Simulation summary

Lu2CrO6 in I-42m, no. 121, +4.5% shear strain between [110] and [001] by DFT-PBEsol -> lowest optical phonon at the zone centre (negative if imaginary) 71.25 cm⁻¹, mean electronic relative permittivity 4.694, long-wavelength refractive index (mean over directions) 2.167
AgGaCl3Br in P1, no. 1, -2% uniaxial strain along [100] by DFT-HSE06 -> lowest optical phonon at the zone centre (negative if imaginary) 24.65 cm⁻¹
NaAlH4 in Cmcm, no. 63 by r²SCAN+D3(BJ) -> lowest optical phonon at the zone centre (negative if imaginary) 45.79 cm⁻¹, mean electronic relative permittivity 2.731, long-wavelength refractive index (mean over directions) 1.653
brookite TiO2, +6.75% shear strain between [100] and [001] by DFT-HSE06 -> lowest optical phonon at the zone centre (negative if imaginary) 99.16 cm⁻¹
ScNi2Ge3 in I4/mmm by DFT-PBEsol -> lowest optical phonon at the zone centre (negative if imaginary) 63.17 cm⁻¹
Na2BaSrBi2 in P-4m2, no. 115 by DFT-PBEsol -> lowest optical phonon at the zone centre (negative if imaginary) 43.98 cm⁻¹
CoNi5 in P-6m2 by MEAM (force field) -> lowest optical phonon at the zone centre (negative if imaginary) 76.76 cm⁻¹
Mg2Al2S2Se3 in P-3m1, no. 164, -4.5% uniaxial strain along [1-100] by vdW-DF-C09 -> lowest optical phonon at the zone centre (negative if imaginary) 31.42 cm⁻¹
V2C in R-3m, no. 166, on the lattice of Mo2C by DFT-PBEsol -> lowest optical phonon at the zone centre (negative if imaginary) 226.2 cm⁻¹
GaAl3P3Sb in Cm, no. 8, at 4 GPa by DFT-HSE06 -> lowest optical phonon at the zone centre (negative if imaginary) 58.95 cm⁻¹
GaAl2BP4 in P3m1, no. 156 by DFT-PBEsol -> lowest optical phonon at the zone centre (negative if imaginary) 72.12 cm⁻¹, mean lattice thermal conductivity at 300 K 18.86 W/(m K), lattice thermal conductivity across the c axis at 300 K 20.63 W/(m K), lattice thermal conductivity along the c axis at 300 K 15.31 W/(m K), mean lattice thermal conductivity at 300 K with a single isotope of each element 19.14 W/(m K)
Bi2OS2 in Cmc2_1, no. 36 by DFT-PBEsol -> lowest optical phonon at the zone centre (negative if imaginary) 43.77 cm⁻¹, mean lattice thermal conductivity at 300 K 1.378 W/(m K), mean lattice thermal conductivity at 300 K with a single isotope of each element 1.379 W/(m K)
TiNH in F-43m, no. 216 by DFT-PBEsol -> lowest optical phonon at the zone centre (negative if imaginary) -160.7 cm⁻¹
2H-Ag, +2% biaxial strain in the (11-20) plane by DFT-r2SCAN -> lowest optical phonon at the zone centre (negative if imaginary) 53.98 cm⁻¹
NiAlCu2 in I-4m2, no. 119 by MACE-MPA-0 (machine-learned potential) -> lowest optical phonon at the zone centre (negative if imaginary) 147.8 cm⁻¹
L12 TiPd3 in Pm-3m, -1.5% biaxial strain in the (111) plane by SevenNet-l3i5 (machine-learned potential) -> lowest optical phonon at the zone centre (negative if imaginary) 29.28 cm⁻¹
γ-Si3N4 in Fd-3m, no. 227 by DFT-PBEsol -> lowest optical phonon at the zone centre (negative if imaginary) 310.0 cm⁻¹, mean lattice thermal conductivity at 300 K 118.7 W/(m K), mean lattice thermal conductivity at 300 K with a single isotope of each element 122.3 W/(m K); vs experimental value: Si3N4 (phase not stated): thermal conductivity = 19 W/(m K) (293 K, crystalline)
ordered Si0.5Sn0.25Ge0.25 in Cc, no. 9, -2% uniaxial strain along [001] by HSEsol -> lowest optical phonon at the zone centre (negative if imaginary) 77.13 cm⁻¹
SrCdOSe in P6_3mc, no. 186 by DFT-r2SCAN -> lowest optical phonon at the zone centre (negative if imaginary) 45.75 cm⁻¹, mean electronic relative permittivity 4.863, long-wavelength refractive index (mean over directions) 2.205
Co2CuAl in Fm-3m, on the lattice of Rh2CuAl by DFT-HSE06 (remark: doubtful) -> lowest optical phonon at the zone centre (negative if imaginary) 179.5 cm⁻¹
NaH in R3m, no. 160 by DFT-r2SCAN -> lowest optical phonon at the zone centre (negative if imaginary) 101.2 cm⁻¹, mean electronic relative permittivity 2.884, long-wavelength refractive index (mean over directions) 1.698, birefringence (extraordinary less ordinary index) -0.006; vs experimental value: NaH (B1, Fm-3m): refractive index = 1.47 (at 589 nm)
Cs4RhO4 in C2/m, no. 12 by MACE-MPA-0 (machine-learned potential) -> lowest optical phonon at the zone centre (negative if imaginary) 47.19 cm⁻¹
Ta3GaC in Cmcm, no. 63 by DFT-r2SCAN -> lowest optical phonon at the zone centre (negative if imaginary) 93.90 cm⁻¹
AgIrS2 in R-3m, no. 166 by MACE-MPA-0+D3(BJ) (machine-learned potential) -> lowest optical phonon at the zone centre (negative if imaginary) 25.11 cm⁻¹
HfTi5Mo2Ga4 in C2/m, no. 12, +1.6% biaxial strain in the (001) plane by DFT-PBEsol -> lowest optical phonon at the zone centre (negative if imaginary) 84.21 cm⁻¹
Zr5Co in P4/mmm, no. 123 by HSEsol -> lowest optical phonon at the zone centre (negative if imaginary) 64.46 cm⁻¹
Al3PO7 in R3m, no. 160 by DFT-r2SCAN -> lowest optical phonon at the zone centre (negative if imaginary) 82.81 cm⁻¹, mean lattice thermal conductivity at 300 K 14.75 W/(m K), lattice thermal conductivity across the c axis at 300 K 15.12 W/(m K), lattice thermal conductivity along the c axis at 300 K 14.02 W/(m K), mean lattice thermal conductivity at 300 K with a single isotope of each element 14.77 W/(m K)
In4NPAs2 in P3m1, +3% biaxial strain in the (10-10) plane, other dimensions held by DFT-r2SCAN -> lowest optical phonon at the zone centre (negative if imaginary) 38.00 cm⁻¹
BaZn2GeSi in I4mm by DFT-HSE06 -> lowest optical phonon at the zone centre (negative if imaginary) 43.46 cm⁻¹
Al3B4N7 in R3m, no. 160, at 5 GPa by DFT-PBEsol -> lowest optical phonon at the zone centre (negative if imaginary) 108.3 cm⁻¹, mean lattice thermal conductivity at 300 K 71.10 W/(m K), lattice thermal conductivity across the c axis at 300 K 78.82 W/(m K), lattice thermal conductivity along the c axis at 300 K 55.65 W/(m K), mean lattice thermal conductivity at 300 K with a single isotope of each element 73.44 W/(m K)
SrLiSb in P-6m2, no. 187 by PET-OMat-S (machine-learned potential) -> lowest optical phonon at the zone centre (negative if imaginary) 78.49 cm⁻¹
vacancy-ordered double perovskite Cs2TeI6 by r²SCAN+D3(BJ)-ATM -> lowest optical phonon at the zone centre (negative if imaginary) 14.03 cm⁻¹, mean electronic relative permittivity 5.056, long-wavelength refractive index (mean over directions) 2.248, birefringence (extraordinary less ordinary index) 0.000